Task: estimate the r2SCAN+rVV10 result for CdNa3K3Br8 (R-3m).
Answer: hole mass (in the ab plane) 3.2 m_e and hole mass (along c) 8.4 m_e

Q: What does r2SCAN+rVV10 give for CuYTe2 (Pnma)?
A: The hole mass (along b) is 0.31 m_e, the hole mass (along a) is 0.51 m_e and the hole mass (along c) is 0.61 m_e.